First-principles data

[r2SCAN+rVV10] Bi₂O₆TiZn in P4mm, no. 99: mean atoms-in-molecules (AIM) basin volume for Bi = 19.1 Å³, mean atoms-in-molecules (AIM) basin volume for Zn = 9.6 Å³, mean atoms-in-molecules (AIM) basin volume for Ti = 7.3 Å³, mean atoms-in-molecules (AIM) basin volume for O = 13.0 Å³